Calculated properties

1. orthorhombic CsAlSTe [Pmm2]: MACE-MPA-0 (machine-learned potential) cell volume (Z = 1) 146.6 Å³